With a learned potential, quasi-harmonic to first order, at constant pressure, on a structure that the potential relaxed and DFT didn't, we obtain for CaAgBi (P63mc) a constant-pressure heat capacity at 300 K from a machine-learning potential of 75.6 J/(mol K).